First-principles data

Crystal  Symmetry  System  Method  Result
Pm-3m HfIr3(110) on Pm-3m TaIr3(110), fit 2  -  -  r2SCAN+rVV10  work of separation 7.76 J/m2; shortest nearest-neighbour distance across the interface 2.69 Å; ΔΦ (film relative to the substrate) 0.698 eV
C4H12F10N2Th2  #14  -  r2SCAN+rVV10  shear modulus 26.3 GPa; Young modulus 68.0 GPa; ν 0.29; density 4.49 g/cm^3; bulk modulus of elasticity 54.7 GPa; elastic anisotropy (universal index) 1.2
RaBe2As2  I4/mmm  -  r²SCAN  calculated E_g 0.63 eV
PdTeSe4  #12  -  r2SCAN+rVV10  absorption cross section per unit volume of a small sphere in water from 400 to 700 nm 9.4 μm²/μm³; absorption cross section per unit volume of a small sphere in water from 700 to 1350 nm 2.0 μm²/μm³
SnNi2Y2  #127  -  r²SCAN  cell volume per atom 19.8 Å3/atom
Au4Ag4Pd  #139  -  r²SCAN  density of states at the Fermi energy including spin-orbit interaction 0.28 per eV per atom
Sr4NiPtCu2P4  Imm2  +1% biaxial strain in the (001) plane  MACE-MPA-0 (machine-learned potential)  cell volume per atom 21.4 Å3/atom
GeSi17C18  #6  (010)-oriented surface  DD-RSH-CAM, as a correction to r2SCAN+rVV10  surface ionization energy (IE) calculated with the DD-RSH-CAM hybrid functional 6.35 eV; surface DD-RSH-CAM electron affinity 3.10 eV